Computed values

We ran GGA-PBE on In3GaAlSb5 (Pm) and found that its cell volume is 678.7 Å³ and its number of formula units Z is 2.

When KBaRhO3 (C2/m) is calculated with r²SCAN, the unit cell volume is 419.8 Å³ and the number of atoms in the cell is 24.

When AlVO4 (Fd-3m) is calculated with TM, the unit-cell volume is 529.1 Å³, the number of formula units Z is 8 and the volume per atom is 11.02 Å³.

When La2InCuSi2 (P-6m2) is calculated with r2SCAN+D4, the volume of the unit cell is 140.5 Å³, the number of formula units Z is 1 and the volume per atom is 23.41 Å³.

When Cs2SeI4 (I4/mmm) is calculated with r²SCAN, the conventional cell volume is 739.9 Å³, the number of formula units Z is 2 and the volume per atom is 52.85 Å³.

We ran PBE+U on PdNi3F8 (R-3) and found that its unit cell volume (hexagonal axes) is 400.7 Å³ and its number of atoms in the cell is 36.

We ran SCAN on TiRu2OsAl2 (P-3m1) and found that its cell volume is 162.5 Å³ and its number of formula units Z is 2.

When Mg2Ir3Si (P63/mmc) is calculated with r²SCAN, the unit cell volume (Z = 2) is 184.2 Å³ and the volume per atom is 15.35 Å³.

We ran GGA-PBE on InGaAlSb3 (P3m1) and found that its cell volume V is 192.3 Å³ and its number of formula units Z is 1.

When Na6PBi (P-6m2) is calculated with GGA-PBEsol, the unit cell volume (Z = 1) is 214.0 Å³.

We ran GGA-PBEsol on L12 YAl3 (Pm-3m) and found that its volume of the unit cell is 75.31 Å³, its number of formula units Z is 1 and its volume per atom is 18.83 Å³.

When CoS2 (Pa-3) is calculated with r²SCAN, the unit cell volume (Z = 4) is 169.3 Å³.

We ran GGA-PBE on Cs2Pb2Cl3I3 (Pmmm) and found that its unit-cell volume is 453.1 Å³ and its number of formula units Z is 1.

We ran GGA-PBEsol on BaGeO3 (P63/mmc) and found that its volume of the unit cell (Z = 2) is 139.9 Å³.

When Cs2CuSb (P42/m) is calculated with r²SCAN, the volume of the unit cell (16 atoms) is 661.4 Å³.

When CaBr2 (Fm-3m) is calculated with SCAN, the volume of the conventional unit cell (Z = 4) is 360.2 Å³ and the volume per atom is 30.02 Å³.

We ran r²SCAN on La3Ru2Ge4 (C2/m) and found that its conventional cell volume (Z = 2) is 403.4 Å³.

When Si2CGe (P3m1) is calculated with GGA-PBEsol, the unit cell volume (Z = 2) is 121.4 Å³ and the volume per atom is 15.17 Å³.

We ran r²SCAN on MoAl2Cu (P4/mmm) and found that its conventional cell volume (4 atoms) is 56.27 Å³.

We ran r²SCAN on Li2PtGe3 (P63/mmc) and found that its unit cell volume is 198.5 Å³ and its number of formula units Z is 2.

When hexagonal MoP is calculated with LDA, the cell volume V (Z = 1) is 27.84 Å³ and the volume per atom is 13.92 Å³.

When MgGeO3 (C2/m) is calculated with GGA-PBEsol, the unit cell volume is 217.6 Å³ and the number of atoms in the cell is 20.

We ran GGA-PBEsol on Ru4CuAl5 (P-6m2) and found that its volume of the conventional unit cell (10 atoms) is 137.1 Å³ and its volume per atom is 13.71 Å³.

When Sr2AuAs (R3m) is calculated with GGA-PBEsol, the cell volume V (hexagonal axes) is 381.5 Å³, the number of formula units Z is 3 and the volume per atom is 31.79 Å³.

When Pd7Al (Fm-3m) is calculated with GFN1-xTB (tight binding), the conventional cell volume (32 atoms) is 493.0 Å³.

When Sn3Ge2Si7 (P3m1) is calculated with r²SCAN, the volume of the conventional unit cell is 288.0 Å³ and the number of formula units Z is 1.

We ran LDA on cubic TiS2 (Fd-3m) and found that its cell volume is 855.6 Å³ and its number of formula units Z is 16.

When LuTiAl6 (P-6m2) is calculated with GGA-PBEsol, the cell volume V (8 atoms) is 133.7 Å³ and the volume per atom is 16.71 Å³.

We ran r²SCAN on InGa3N4 (P-43m) and found that its cell volume V is 99.12 Å³ and its number of formula units Z is 1.

We ran r²SCAN on LiLaAu4O8 (I-4) and found that its volume of the unit cell is 371.3 Å³ and its number of atoms in the cell is 28.

We ran r2SCAN+rVV10 on Sc2BeC2 (I4/mmm) and found that its unit cell volume (10 atoms) is 126.2 Å³.

We ran r2SCAN+U on triclinic KGdMo2O8 and found that its unit-cell volume (Z = 2) is 345.8 Å³.